First-principles data

* α-MnAs: DFT (r2SCAN) net magnetic moment 3.64 μB/formula unit
* cubic CdO2 in Pa-3: HSEsol total magnetic moment per formula unit 0.00 μB
* Zr5Ge4 in P6_3/mcm: DFT (r2SCAN) net moment per formula unit 0.00 μB
* Pb4MnNi3La2 in P-4m2: DFT (PBEsol) (remark: not the ground state) net magnetic moment 3.59 μB/formula unit
* Ce3Y2PuS6 in C2/m: DFT (r2SCAN) magnetic moment 2.25 μB per formula unit
* Sc7As3S6 in P-31m: r2SCAN+rVV10 total magnetic moment 0.00 μB per formula unit
* Fe2CaO4 in R-3: r2SCAN+U magnetic moment per formula unit 0.00 μB
* La2N2S in C2/c: DFT (r2SCAN) total magnetic moment 0.00 μB per formula unit